Computed values

crystal	space group	functional	result
GaGeMn2	#123	r2SCAN	unit-cell volume (4 atoms) 59.20 Å³
AlGaInP3	#8	PET-OMat-S (machine-learned potential)	unit-cell volume 270.7 Å³; number of atoms in the cell 12
AsFS5	#1	HSE06+D3(BJ)	unit-cell volume 156.7 Å³; number of atoms in the cell 7; volume per atom 22.39 Å³
Hf2TiO6	P42/mnm	MACE-MPA-0 (machine-learned potential)	unit-cell volume 216.4 Å³; number of atoms in the cell 18
N5Sc4Ti	#12	r2SCAN	unit-cell volume (20 atoms) 218.0 Å³; volume per atom 10.90 Å³
BiCuInZr	#129	PET-OMat-S (machine-learned potential)	unit-cell volume (8 atoms) 170.3 Å³; volume per atom 21.29 Å³
AlGaSb2	#166	PBE+D3(BJ)	unit-cell volume (hexagonal axes) 281.9 Å³; number of formula units Z 3
Ba23O30Sr6Zn	#1	PBE0	unit-cell volume (60 atoms) 1214 Å³; volume per atom 20.24 Å³
Sc2InN3	I4/mmm	PET-MAD-S 1.6 (machine-learned potential)	unit-cell volume (12 atoms) 141.1 Å³
KLi4Sb4	#71	r2SCAN+rVV10	unit-cell volume (18 atoms) 418.3 Å³
CrGd8Lu7O24	#2	r2SCAN	unit-cell volume 536.4 Å³; number of formula units Z 1
AsLi2Rb	#166	r2SCAN	unit-cell volume (hexagonal axes) 304.5 Å³; number of formula units Z 3; volume per atom 25.38 Å³
CSTi2	#194	rev-vdW-DF2	unit-cell volume (Z = 2) 98.72 Å³
PbGd2TiO6	Cmc21	r2SCAN	unit-cell volume 619.2 Å³; number of atoms in the cell 40
As2SbSn4	#121	PET-OMat-S (machine-learned potential)	unit-cell volume 440.6 Å³; number of formula units Z 2
La6YCd	P-62c	r2SCAN	unit-cell volume (16 atoms) 549.8 Å³